At the r2SCAN+rVV10 level, TlThBr5 [#71] shows a valence-band separation Ev1 − Ev2 of 0.26 eV. At the r2SCAN with spin–orbit coupling level, Bi2O2(SeO4) [Ccce] shows a VB spin splitting of 0.00 meV, a valence-band spin-splitting constant of 0.00 eV Å, a conduction-electron spin splitting of 0.00 meV and a linear spin-splitting coefficient of the conduction band of 0.00 eV Å. According to r2SCAN, V4AuGaC2 [#187] has an interband ε2 at 0.5 eV of 49, an interband ε2 at 0.75 eV of 50, an interband ε2 at 1 eV of 40, an interband ε2 at 1.25 eV of 32, an interband ε2 at 1.5 eV of 35 and an interband ε2 at 2 eV of 26. At the HSE06 level, the tetragonal CuInTe2(110)/cubic InAs(110) heterojunction (remark: this method missed its lab check) shows a CBO (CuInTe2 relative to InAs) of 0.82 eV. According to HSE06, N on As's site next to S on As's site in zinc-blende GaAs [F-43m] has a net magnetic moment of the defect with charge +1 of 0 μB. According to r2SCAN+rVV10, the (0 0 1) surface plane of Cu(IO3)2 [#11] (2 O termination above I) has a cleavage energy Ecl of 40.3 meV/Å² and a directionally averaged tensile surface stress of 0.1 N/m. According to r2SCAN with HSE06 band edges, a TaN/F-terminated diamond(001) Schottky contact (remark: this method failed its lab check) has a Schottky barrier height for electrons of 0.37 eV and a Schottky barrier height for holes of 4.92 eV. At the r2SCAN+U level, Fe19Ga9O40 [#5] shows a crystal density of 5.29 g/cm³. According to r2SCAN+rVV10, AgAuTe2Se2 [#13] has a Fermi-level density of states g(EF) in the presence of SOC of 0.05 per eV per atom. At the r2SCAN+rVV10 level, amorphous Al65Ti19Sr16 oxide (remark: a learned potential made the glass; this method failed its lab check; its conductivities tend to be low) shows a κAF(600 K) of 1.32 W m⁻¹ K⁻¹. At the r2SCAN level, SrLa4In5 [#123] shows a position of the reflectivity dip of 660 nm and a R at the reflectance dip of 59 %. At the MS-PBEl level, SrBi2Sc2O7 [#155] shows an average volume per atom of 20.0 Å^3/atom. According to HSE06, the Pb(In) defect in CdIn2Se4 [#141] (1 in 8) has a calculated occupied-unoccupied gap of 0.000 eV. At the HSE06 with spin–orbit coupling level, free carriers (electrons) in LiY(CN2)2 [#60] shows a Seebeck coefficient (1e+18 cm⁻³ doping, 600 K) of -756 μV/K, a Seebeck coefficient (1e+19 cm⁻³ doping, 600 K) of -558 μV/K, a Seebeck coefficient (1e+20 cm⁻³ doping, 600 K) of -361 μV/K and a Seebeck coefficient (1e+21 cm⁻³ doping, 600 K) of -178 μV/K. At the vdW-DF2 level, MnCuCo4Sn2 [P4/mmm] (1 + 1 superlattice) (remark: doubtful: it relaxed to a cell whose proportions differ from the given one's by over 8%) shows a DOS within ~0.4 eV of EF of 1.099 states/eV per atom, a spin polarisation near the Fermi level of -14.46 % and a highest spin moment of any atom of 3.169 μB. At the WC level, Ca4Mg2Sb3As [#8] shows a CBM effective mass of 0.28 m_0.